First-principles data

| Compound | Space group | System | Theory | Remark | Result |
|---|---|---|---|---|---|
| InGa7Te2Se6 | P3m1 | at 2 GPa | BEEF-vdW | - | volume 26.8 Å3/atom |
| C6GeSi3 | #8 | +0.75% biaxial strain parallel to (100) | PET-MAD-S 1.6 (machine-learned potential) | - | energy relative to the unstrained structure 1.869 meV per atom; direction-averaged in-plane stress σip (positive for tension) 3.847 GPa |
| 4H-carborundum | - | Pb replacing C (PbC), Wyckoff site 2b, x = 1/3, y = 2/3, z = 0.44 | DFT-HSE06 | - | (3+/2+) CTL above the VBM 0.27 eV; (3+/2+) CTL below the CBM 2.88 eV; (2+/+) CTL above the VBM 0.61 eV; (2+/+) CTL below the CBM 2.53 eV; (+/0) CTL above the VBM 1.09 eV; (+/0) CTL below the CBM 2.06 eV |
| Tm3B5O12 | Pmna | Mg on Tm's site, site 8i at 0.14 -0.0 0.31 | DD-RSH-CAM | further charges may be stable; 4f levels left out | (0/-) CTL above the VBM 2.13 eV; (0/-) CTL below the CBM 6.82 eV |
| FeGaMn2 | #123 | - | DFT-PBEsol | - | isotropic aggregate VS 3.089 km s⁻¹; Debye temperature from elastic constants 454.7 K |
| Ag2BaS2Se2Sn | #5 | (100) surface plane, top layer Ag, then SeS | r²SCAN+rVV10 | - | vertical relaxation of surface silver (negative towards the centre of the slab) -0.22 Å |
| CsSb3Zn4 | #123 | - | r²SCAN+rVV10 | - | density of states at the Fermi level with spin-orbit coupling 0.08 per eV per atom |
| SSeTeZr | #11 | temperature: 600 K | r²SCAN+rVV10 | - | phonon frequency at which cumulative κ_lat reaches 50% of the total 40 cm^-1; phonon frequency at which cumulative κ_lat reaches 90% of the total 102 cm^-1 |
| Au9Pt3Sr | #12 | - | DFT-r2SCAN | - | distance between the nearest platinum and gold atoms 2.71 Å; distance between nearest gold atoms 2.72 Å; distance between the nearest strontium and gold atoms 3.18 Å |
| gamma-indium(II) selenide | - | N replacing Se (NSe), Wyckoff position 3a (0, 0, 0.28) | DFT-HSE06 | - | zero-phonon line (ZPL) for electron capture at q = 0 0.82 eV; reorganisation energy λ for electron capture by a centre of charge 0 0.18 eV; ⟨ħω⟩ (e⁻ capture, initial q = 0) 22 meV; Huang–Rhys factor (lower bound) for electron capture in the 0 charge state 8.4; classical ΔEb for nonradiative electron capture at charge 0 0.56 eV; free-to-bound emission peak (radiative electron capture, initial q = 0) 0.64 eV |
| Ba3Fe2TiO9 | P-3m1 | - | r²SCAN+U shifted to the HSE06 gap | - | refractive index perpendicular to the c axis at 589 nm 4.04; refractive index at 589 nm for light polarized along c 4.07 |
| manganese disilicide | #123 | - | DFT-HSE06 | - | density of electronic states g(E) within roughly 0.2 eV on either side of the Fermi level 0.133 states/eV per atom; spin polarisation near the Fermi level -67.88 %; maximum spin magnetic moment on a single atom 1.038 μ_B |
| Ag3RbTe2 | #164 | (0001) biaxial strain, ε∥ = +1.6%, ε⊥ = 0 | DFT-r2SCAN | without LO-TO splitting | top zone-centre optical mode 219 cm^-1 |
| In3Pd5 | #65 | - | DFT-r2SCAN | - | formation energy -0.57 eV per atom |
| SrCa2AsN | P4/mmm | - | DFT-r2SCAN | without LO-TO splitting | top zone-centre optical mode 347 cm^-1 |
| Mo5Cr4 | I4/mmm | W substituting for Mo (14-fold site), 20% W | DFT-r2SCAN | - | a-axis lattice constant 9.076 Å; lattice parameter c 3.042 Å; mean dopant–neighbour distance over the 14 closest atoms 2.815 Å; change in average atomic volume 0.293 % |
| RuRh5 | Cmmm | - | DFT-r2SCAN | - | ħω_p 7.64 eV; Fermi velocity vF (rms) 5.36 ×10⁵ m/s; electrical resistivity times electron MFP 4.82 ×10⁻¹⁶ Ω m²; lowest plasma frequency ωp 6.48 eV; ħω_p (max) 8.48 eV; ρ0λ along the best axis 4.03 ×10⁻¹⁶ Ω m² |
| Ge3S2Se | #11 | - | r²SCAN+rVV10 | - | centroid of the occupied S 3p PDOS (E_VBM = 0) -3.80 eV |
| Ba3O9Sc2Ta | #164 | - | DFT-r2SCAN | - | d ln M/d ln V 0.45; incompressibility K 148 GPa |
| GeLi2S4Yb | #121 | - | DFT-HSE06 | - | theoretical band gap 2.01 eV |
| Rh(NH3)3Cl3 | P21/m | - | r²SCAN+rVV10 | - | Cl 3p PDOS per atom integrated over occupied states 5.5; centroid of the occupied Cl 3p PDOS (E_VBM = 0) -2.13 eV |
| Ni5Pt | #38 | - | r²SCAN with spin–orbit coupling | - | MAE/V 1.44 MJ/m³; magnetic anisotropy ΔE 0.12 meV per magnetic atom; anisotropy field 5.3 T; κ (magnetic hardness) 1.96; theoretical (BH)_max 94 kJ/m³; spin magnetisation 0.69 T |
| F3H6InN2 | #12 | - | r²SCAN+rVV10 | - | unsigned quadrupole coupling constant (QCC) of N 2.11 MHz; N NQR frequency ν_NQR (highest line) 1.78 MHz |
| Mg2HgS3 | Fdd2 | - | DFT-r2SCAN | signs depend on the cell's orientation | EO coefficient r13 -5.50 pm/V; EO coefficient r23 4.82 pm/V; EO coefficient r51 -3.91 pm/V; EO coefficient r42 3.83 pm/V; EO coefficient r33 -0.19 pm/V |
| dibismuth tetroxide | #141 | - | TPSS | - | density of electronic states g(E) within roughly 0.2 eV on either side of the Fermi level 0.258 states/eV per atom |
| Cd3GeHgTe6 | #113 | - | DFT-HSE06 | - | net magnetic moment μ 0.00 μB per atom |
| Nb4ZnSnC2 | P-6m2 | - | DFT-r2SCAN | - | electronic DOS at the Fermi energy 0.52 per eV per atom |
| CSc8Se3Te4 | #166 | - | DFT-r2SCAN | - | ħω_p 1.97 eV; Fermi velocity vF (rms) 3.05 ×10⁵ m/s; electrical resistivity times electron MFP 40.9 ×10⁻¹⁶ Ω m²; lowest plasma frequency ωp 1.43 eV; ħω_p (max) 2.19 eV; ρ0λ along the best axis 34.3 ×10⁻¹⁶ Ω m² |
| OSbSnSr4 | #63 | - | r²SCAN+rVV10 | - | average QTAIM charge of Sr 1.38 e; average QTAIM charge of Sn -1.96 e; average QTAIM charge of Sb -2.01 e; average QTAIM charge of O -1.55 e |
| MoSnW | #139 | pressurized to 3 GPa | SevenNet-0 (machine-learned potential) | doubtful: it relaxed to a cell whose proportions differ from the given one's by over 8%; without LO-TO splitting | top zone-centre optical mode 178 cm^-1 |
| AlLaPd | #187 | - | DFT-r2SCAN | - | a-axis lattice constant 4.464 Å; lattice parameter c 4.118 Å; D_calc 6.362 g/cc; mean nearest-neighbor separation 2.818 Å |
| Mg2Er/4H-SiC(0001) | - | - | DFT-r2SCAN | - | interfacial energy σ 0.90 J m-2 |